Task: estimate the r2SCAN result for SrCaB$_5$O$_9$Cl·H$_2$O (space group P1) (remark: signs depend on the cell's orientation).
Answer: d$_{11}$ -1.3 pC/N, d$_{12}$ 0.5 pC/N, d$_{13}$ -1.6 pC/N, d$_{14}$ -5.6 pC/N, d$_{15}$ -1.0 pC/N and d$_{16}$ 1.8 pC/N